Computed values

r²SCAN+D3(BJ)-ATM run on BeLiO4V (I-4) finished: orientationally averaged electronic relative permittivity εr,∞ = 3.352, mean long-wavelength refractive index = 1.831, signed birefringence (nε − nω) = -0.013